DFT results

| Compound | Space group | System | Theory | Redness (a*) | b* value | Chroma C* | Solar absorption efficiency of a flat surface [%] | Daylight transmittance at a film thickness of 10 nm [%] | Hyperbolic bandwidth [eV] |
|---|---|---|---|---|---|---|---|---|---|
| trigonal SrY5P2S4 | P-3m1 | wavelength: 633, thickness: 10 | PBEsol | -9 | -15 | 17 | 49 | 76 | 0.00 |